formula, symmetry, theory, result
ordered In₀.₂₅Al₀.₇₅As, Pmm2, DFT (LDA), average volume per atom 23.6 Å^3/atom
P63/mmc MoS2(0001) on R-3 Ba2BiSbO6(0001), -, r2SCAN+rVV10 with HSE06 band edges, valence band offset of MoS₂ with respect to Ba₂BiSbO₆ -0.60 eV; conduction band offset of MoS₂ with respect to Ba₂BiSbO₆ -1.85 eV